First-principles data

Formula & Symmetry & Theory & Result \\
\hline
Ca₂ZnFeSi₄O₁₂ & C2, monoclinic & r²SCAN+U & mean spins with what they induce (Fe) 4 μB \\
SrCaMnTiO₆ & P4mm, tetragonal & DFT-r2SCAN & mean spins with what they induce (Mn) 2.94 μB \\
thallium cadmium cobalt fluoride (Tl₂CdCoF₆) & P2/m, monoclinic & r²SCAN+U & mean spins with what they induce (Co) 3 μB \\
Gd(OH)₂Br & P2₁/m, monoclinic & r²SCAN+rVV10 & mean spins with what they induce (Gd) 7 μB \\
silver nickel manganese oxide (Ag₂NiMnO₄) & P2/m, monoclinic & r²SCAN+U & mean spins with what they induce (Ni) 2 μB; mean spins with what they induce (Mn) 3 μB \\
cesium magnesium molybdenum fluoride (CsMgMoF₆) & Imma, orthorhombic & r²SCAN+U & mean spins with what they induce (Mo) 3 μB \\
CaCo(SeO4)2 & R-3 & r²SCAN+U & mean spins with what they induce (Co) 3 μB \\
clinopyroxene LiFeSi₂O₆ & C2/c, monoclinic & r²SCAN+U & mean spins with what they induce (Fe) 5 μB \\
magnesium vanadium oxide (MgV₂O₅) & Cmcm, orthorhombic & r²SCAN+U & mean spins with what they induce (V) 1 μB \\
filled skutterudite LaFe4As12 & Im-3 & DFT-r2SCAN & mean spins with what they induce (Fe) 0.24 μB \\
KCuFe(PO₄)₂ & P2₁/c, monoclinic & r²SCAN+U & mean spins with what they induce (Cu) 1 μB; mean spins with what they induce (Fe) 5 μB \\
copper palladium rhodium oxide (CuPdRh₂O₆) & Cmmm, orthorhombic & DFT-r2SCAN & mean spins with what they induce (Cu) 0.98 μB; mean spins with what they induce (Rh) 0.80 μB \\
LaMoO4 & C2/c & r²SCAN+U & mean spins with what they induce (Mo) 1 μB \\
calcium cobalt titanium oxide (Ca₂CoTiO₆) & P2₁/c, monoclinic & r²SCAN+U & mean spins with what they induce (Co) 1 μB \\
Mg₂Co₂In intermetallic & P4/mbm, tetragonal & DFT-r2SCAN & mean spins with what they induce (Co) 1.2 μB \\
NaLiReBr6 & P-31c & r²SCAN+rVV10 & mean spins with what they induce (Re) 3 μB \\